DFT results

According to r2SCAN+D3(BJ), TaSn3S8 (P-3m1, trigonal) has a lattice constant a of 3.587 Å and a lattice constant c of 23.77 Å. At the r2SCAN level, Ni2SiO4 (Fd-3m) (-1.6% biaxial strain in the (110) plane) shows a lowest optical phonon at the zone centre (negative if imaginary) of 166.3 cm⁻¹. At the r2SCAN level, La6Ag5Ga (Immm, orthorhombic) shows an interband ε2 (0.5 eV) of 77, an interband ε2 (0.75 eV) of 38, an interband ε2 (1 eV) of 25, an interband ε2 (1.25 eV) of 24, an interband ε2 (1.5 eV) of 20 and an interband ε2 (2 eV) of 13. According to r2SCAN, VW4Cr3 (P4/mmm, tetragonal) has an absorption of a small sphere in water (400 to 700 nm) of 8.9 μm²/μm³ and an absorption of a small sphere in water (700 to 1350 nm) of 3.9 μm²/μm³. At the HSE06 with spin–orbit coupling level, electrons in Sc3AlO6 (R-3) shows a Seebeck coefficient at 600 K (doping 1e+18 per cm³) of -771 μV/K, a Seebeck coefficient at 600 K (doping 1e+19 per cm³) of -573 μV/K, a Seebeck coefficient at 600 K (doping 1e+20 per cm³) of -377 μV/K and a Seebeck coefficient at 600 K (doping 1e+21 per cm³) of -196 μV/K. According to r2SCAN with spin–orbit coupling, MoAl5 (P6322, hexagonal) (remark: The undoped crystal's own electrons and holes change the coefficient by 10 μV/K or more up to 10²¹ per cm³ at 300 K, up to 10²¹ at 600 K and up to 10²¹ at 900 K, and the second set's often at heavier doping and lower temperature too. Those values, of which some even have their sign reversed, hang on the overlap, and on giving electrons and holes the same relaxation time. HSE06 gives these bands no gap) has a undoped Seebeck coefficient (a, 300 K) of 2 μV/K, a undoped Seebeck coefficient (a, 600 K) of 3 μV/K, a undoped Seebeck coefficient (a, 900 K) of 4 μV/K, a undoped Seebeck coefficient (c, 600 K) of -11 μV/K and a undoped Seebeck coefficient (c, 900 K) of -15 μV/K. At the HSE06 level, NaMgIrH6 (P4/nmm, tetragonal) shows a calculated band gap of 4.84 eV. According to r2SCAN, Co2Rh2IrPt2 (C2/m, monoclinic) has a field gradient Vzz (Co) of 3.02 ×10²¹ V/m², a field gradient's asymmetry (Co) of 0.82, a quadrupole coupling size (Co) of 30.7 MHz, a highest NQR line (Co) of 6.11 MHz and a field gradient Vzz (Rh) of -0.51 ×10²¹ V/m². According to HSE06, InB5P4As2 (P3m1, trigonal) has a density of states within about 0.4 eV of the Fermi level of 0.110 states/eV per atom. According to r2SCAN, TbRh2Si2 (I4/mmm, tetragonal) has a shear modulus of 97 GPa and a Young's modulus of 244 GPa. At the r2SCAN level, Nb3V8Ru (R3m, rhombohedral) shows a mean interband ε2 from 800 to 2500 nm of 54. At the r2SCAN level, the (1 0 0) CoPt surface (Pmma, orthorhombic) (CoPt-terminated, with CoPt beneath) shows a moment within spheres of topmost atoms (Co) of 2.23 μB and a moment within spheres of topmost atoms (Pt) of 0.39 μB. At the r2SCAN with HSE06 band edges level, P on Si's site in akimotoite (MgSiO3) (R-3) (in the growth that favours it most) shows a formation energy with Fermi level in mid gap of 1.73 eV. According to r2SCAN+rVV10, Pt6Si5(001) (P21/m)/CuAl(11-2) (C2/m) has a work of separation of 3.16 J/m², a shortest distance across of 2.41 Å and a contact potential of 0.798 eV. According to r2SCAN, Zr6PdSb2 (P-62m, hexagonal) has a field gradient Vzz (Pd) of 15.3 ×10²¹ V/m², a field gradient's asymmetry (Pd) of 0.00, a quadrupole coupling size (Pd) of 245 MHz, a highest NQR line (Pd) of 73.4 MHz, a field gradient Vzz (Sb) of 1.99 ×10²¹ V/m² and a field gradient's asymmetry (Sb) of 0.00. According to r2SCAN, NbVI6 (P-31m, trigonal) (under uniaxial strain of +1.5% in the [11-20] direction) has a net magnetic moment of 0.25 μB/atom.